r2SCAN+rVV10 predicts that monoclinic AcCeRb2S4 (P2/m) has a main component V_zz of the EFG tensor at Ac of 16.8 ×10²¹ V/m² and an asymmetry parameter η of the Ac EFG tensor of 0.31.